Computed values

Calculations on Sb incorporated on the In sublattice (Sb_{In}) (6-fold site) in In3Se4 (space group No. 166) (1 in 12) with LDA yield a density of states within about 0.4 eV of the Fermi level of 0.260 states/eV per atom.

Calculations on Ni7PdPtMn3 (space group No. 47) (at 3 GPa) with WC yield a density of states within about 0.4 eV of the Fermi level of 1.072 states/eV per atom, a spin polarisation near the Fermi level of 7.30 % and a largest spin moment on one atom of 3.221 μB.

With HSE06, we obtain for Ta2Cr (space group I4/mmm) a density of states within about 0.4 eV of the Fermi level of 0.784 states/eV per atom.

With optPBE-vdW, we obtain for Ga3Pt3Sc (space group No. 148) a density of states within about 0.4 eV of the Fermi level of 0.294 states/eV per atom.